First-principles data

MgO (space group P4/mmm) / DFT (LDA) / unit cell volume: 29.79 Å³ / number of atoms in the cell: 2 / volume per atom: 14.89 Å³